{"compound": "HfFeBC", "space_group": "P4/nmm", "system": "(001) in-plane biaxial strain of +4.5%", "method": "HSE06 hybrid DFT", "remark": "not the ground state", "density of states within about 0.2 eV of the Fermi energy [states/eV per atom]": 0.298, "spin polarization near EF [%]": 0.20, "largest on-site spin moment [Bohr magnetons]": 2.245}
{"compound": "Y3GeC", "space_group": "Pm-3m", "method": "TM", "density of states within about 0.2 eV of the Fermi energy [states/eV per atom]": 0.438}
{"compound": "V2MoCr", "space_group": "Fm-3m", "system": "-0.75% uniaxial strain along [110]", "method": "r2SCAN meta-GGA", "density of states within about 0.2 eV of the Fermi energy [states/eV per atom]": 0.838, "mean magnitude of the group velocity on the Fermi surface [10⁵ m/s]": 5.097}
{"compound": "NbAlCo4", "space_group": "F-43m", "method": "LDA (VWN)", "density of states within about 0.2 eV of the Fermi energy [states/eV per atom]": 1.221}